At the PET-OMAD-S (machine-learned potential) level, aluminium antimonide shows a unit-cell volume (8 atoms) of 233.2 Å³ and a volume per atom of 29.15 Å³.